Calculated properties

[r2SCAN+rVV10] C6H11NO (space group C2/c, #15): enthalpy of formation = -0.3 eV/atom
[r2SCAN meta-GGA] Y2ScCBi (space group P4/mmm, #123) (remark: metallic, and in good metals electrons carry most of the heat): ratio of bulk to shear moduli (K/G) = 1.52, longitudinal sound velocity = 4.90 km/s, speed of sound (transverse waves) = 2.90 km/s, Debye sound velocity v_D = 3.21 km/s, Debye temperature T_D = 340 K, minimal lattice thermal conductivity (k_min) = 0.75 W/m·K
[r2SCAN meta-GGA] Ba3In2O6 (space group I4/mmm, #139), +1.5% shear strain between [110] and [001]: lowest optical-branch frequency at the BZ center (negative for an imaginary mode) = 59.85 cm^-1
[r2SCAN with HSE06 band edges] RuMo2Se4 (space group P-1, #2), N_Se, site 2i at 0.37 0.63 0.27 (remark: further charges may be stable): zero-phonon line (ZPL) for electron capture at q = 0 = 0.59 eV, Franck–Condon shift for electron capture at charge 0 = 0.09 eV, mean energy of the phonons coupled to electron capture by a center of charge 0 = 36 meV, Huang–Rhys factor (lower bound) for electron capture in the 0 charge state = 2.5, classical barrier for nonradiative electron capture in the 0 charge state = 0.69 eV, PL peak position for radiative electron capture by the 0 charge state = 0.50 eV
[DD-RSH-CAM] molybdenum(VI) oxide (space group Pna2_1, #33), Mo_i: charge-state transition level (6+/5+) referenced to the VBM = 2.73 eV, charge-state transition level (6+/5+) under the CBM = 1.17 eV
[r2SCAN meta-GGA] YAg (space group Cmcm, #63) (remark: elastically unstable): crystal density = 6.63 g/cm3
[r2SCAN+U+rVV10] KMgTiBr6 (space group Cc, #9): valence band effective density of states N_v at 300 K = 5e+20 cm⁻³, energy offset ΔE to the next same-spin valence band = 0.00 eV, ΔE to VB top of opposite spin = 1.10 eV
[optPBE-vdW] Rb2InLaS4 (space group P2/m) (remark: without LO-TO splitting): highest phonon wavenumber at q = 0 (without LO–TO splitting) = 267 cm^-1